Within HSE06 with spin–orbit coupling, ordered Hg0.5Cd0.5Te (Cm) is found to have a undoped Seebeck coefficient (best conducting, 300 K) of -611 μV/K, a undoped Seebeck coefficient (best conducting, 600 K) of -295 μV/K, a undoped Seebeck coefficient (best conducting, 900 K) of -193 μV/K, a undoped Seebeck coefficient (second, 300 K) of -610 μV/K, a undoped Seebeck coefficient (second, 600 K) of -294 μV/K and a undoped Seebeck coefficient (second, 900 K) of -193 μV/K.

arsenopyrite-type AsFeSe was studied in r2SCAN with spin–orbit coupling (remark: The undoped crystal's own electrons and holes change the coefficient by 10 μV/K or more up to 10¹⁹ per cm³ at 600 K and up to 10²⁰ at 900 K, and the second set's often at heavier doping and lower temperature too. Those values, of which some even have their sign reversed, hang on the gap, and on giving electrons and holes the same relaxation time. r2SCAN usually makes a gap too narrow), where its undoped Seebeck coefficient (third, 300 K) equals -291 μV/K, its undoped Seebeck coefficient (third, 600 K) equals -157 μV/K and its undoped Seebeck coefficient (third, 900 K) equals -176 μV/K.

BiS2Tl (R-3m) was studied in HSE06 with spin–orbit coupling, where its undoped Seebeck coefficient (a, 300 K) equals -60 μV/K, its undoped Seebeck coefficient (a, 600 K) equals -49 μV/K, its undoped Seebeck coefficient (a, 900 K) equals -47 μV/K, its undoped Seebeck coefficient (c, 300 K) equals -5 μV/K, its undoped Seebeck coefficient (c, 600 K) equals -13 μV/K and its undoped Seebeck coefficient (c, 900 K) equals -14 μV/K.

Within HSE06 with spin–orbit coupling, In2TeSe2 (C2/m) is found to have a undoped Seebeck coefficient (best conducting, 600 K) of -105 μV/K, a undoped Seebeck coefficient (best conducting, 900 K) of -83 μV/K, a undoped Seebeck coefficient (second, 600 K) of -661 μV/K, a undoped Seebeck coefficient (second, 900 K) of -436 μV/K, a undoped Seebeck coefficient (third, 600 K) of -904 μV/K and a undoped Seebeck coefficient (third, 900 K) of -682 μV/K.